First-principles data

We ran DFT-PBEsol on NbCoPb in F-43m and found that its unit cell volume (12 atoms) is 213.6 Å³.
We ran LAK on tetragonal TiSnPb2O6 in #99 and found that its cell volume V is 135.5 Å³ and its number of formula units Z is 1.
We ran mBEEF on cubic TiLi2TeO6 in #225 and found that its conventional cell volume is 441.7 Å³ and its number of formula units Z is 4.
We ran DFT-HSE06 on orthorhombic Y2La2SrO7 in #36 and found that its unit cell volume (Z = 4) is 771.4 Å³.
When cubic AgCo7 in #225 is calculated with r²SCAN+rVV10, the unit cell volume (32 atoms) is 368.8 Å³.
We ran DFT-r2SCAN on cubic Ge5C3 in #215 and found that its unit-cell volume (8 atoms) is 115.2 Å³.
We ran DFT (LDA) on monoclinic MoNbS4 in #12 and found that its volume of the unit cell is 421.0 Å³, its number of atoms in the cell is 24 and its volume per atom is 17.54 Å³.
When monoclinic Ga4In2Te3S3 in #8 is calculated with DFT (LDA), the conventional cell volume (24 atoms) is 613.8 Å³ and the volume per atom is 25.57 Å³.
When tetragonal Mn2TlTe2 in #139 is calculated with DFT-r2SCAN, the unit cell volume (10 atoms) is 278.2 Å³.
We ran DFT (LDA) on tetragonal Ni3Sc2Ca in #123 and found that its unit-cell volume is 94.88 Å³ and its number of atoms in the cell is 6.
When rhombohedral Tl2SiTeO6 in #146 is calculated with r²SCAN+rVV10, the cell volume V (hexagonal axes) is 475.2 Å³, the number of formula units Z is 3 and the volume per atom is 15.84 Å³.
When β′-MoO3 in P21/c is calculated with r²SCAN+U, the unit cell volume is 428.2 Å³ and the number of formula units Z is 8.
We ran r²SCANh on monoclinic ReHf2LiO8 in #13 and found that its cell volume is 280.6 Å³, its number of formula units Z is 2 and its volume per atom is 11.69 Å³.
We ran DFT-PBE on trigonal Si2CGe in #156 and found that its unit cell volume is 123.9 Å³ and its number of atoms in the cell is 8.
When orthorhombic Li2Na2Cs4Te3Se in #42 is calculated with DFT-r2SCAN, the unit cell volume is 1765 Å³ and the number of atoms in the cell is 48.
When orthorhombic RbTe in #55 is calculated with SG4, the cell volume V is 304.8 Å³ and the number of atoms in the cell is 8.
When PbHf3Se8 in Cmmm is calculated with PET-OMat-S (machine-learned potential), the cell volume is 671.1 Å³, the number of atoms in the cell is 24 and the volume per atom is 27.96 Å³.
We ran DFT-PBEsol on cubic ScTlRb2Cl6 in #225 and found that its volume of the unit cell (40 atoms) is 1289 Å³.
When orthorhombic Zr3MgN in #47 is calculated with MACE-MPA-0 (machine-learned potential), the unit cell volume is 95.53 Å³ and the number of formula units Z is 1.
When monoclinic Bi4Mg2CaSrCs4 in #5 is calculated with DFT-r2SCAN, the cell volume is 1040 Å³ and the number of atoms in the cell is 24.
When cubic beryllium molybdate in #216 is calculated with DFT-r2SCAN, the unit cell volume is 473.8 Å³ and the number of atoms in the cell is 24.
We ran DFT-PBEsol on tetragonal In2S2Te in #139 and found that its volume of the conventional unit cell is 228.8 Å³ and its number of formula units Z is 2.
When hexagonal PbPdLa in #187 is calculated with TPSS, the unit cell volume is 76.76 Å³ and the number of atoms in the cell is 3.
We ran PET-MAD-S 1.6 (machine-learned potential) on monoclinic TiZrGe2Si2 in #5 and found that its cell volume V is 195.1 Å³ and its number of formula units Z is 2.